Simulation summary

According to GGA-PBEsol, LaSb2O4Br (space group #123) has a cell volume V of 134.7 Å³, a number of atoms in the cell of 8 and a volume per atom of 16.84 Å³.
At the B3LYP level, orthorhombic SiSe2 (space group Ibam) (remark: it relaxed far from the starting structure) shows a volume of the unit cell (Z = 4) of 1064 Å³.
At the GGA-PBEsol level, SnSi3CGe3 (space group #38) shows a unit-cell volume of 294.4 Å³ and a number of atoms in the cell of 16.
At the r²SCAN+rVV10 level, CsLiGa2Br6 (space group #146) shows a volume of the conventional unit cell (hexagonal axes, 30 atoms) of 1040 Å³.
At the GGA-PBEsol level, LaV2Si2C (space group #123) shows a unit cell volume of 90.32 Å³ and a number of formula units Z of 1.
According to r2SCAN meta-GGA, LaRu2Al2B (space group #123) has a volume of the conventional unit cell (Z = 1) of 100.9 Å³ and a volume per atom of 16.81 Å³.
According to r²SCAN+rVV10, C15H11IO2S (space group #2) has a unit cell volume (60 atoms) of 655.8 Å³ and a volume per atom of 10.93 Å³.
At the PET-OMAD-S (machine-learned potential) level, Ti2CSi (space group #11) shows a cell volume (8 atoms) of 100.9 Å³.
At the r2SCAN meta-GGA level, HfWN (space group #8) shows a cell volume V of 242.0 Å³, a number of formula units Z of 6 and a volume per atom of 13.44 Å³.
According to MACE-MPA-0 (machine-learned potential), LaSc5Zn4 (space group #123) has a conventional cell volume of 212.1 Å³ and a number of atoms in the cell of 10.
According to PET-MAD-S 1.6 (machine-learned potential), ferroelectric LiTaO3 has a unit-cell volume (hexagonal axes, 30 atoms) of 314.3 Å³ and a volume per atom of 10.48 Å³.
At the GGA-PBEsol level, Ta3Ga (space group #223) shows a cell volume of 135.1 Å³ and a number of atoms in the cell of 8.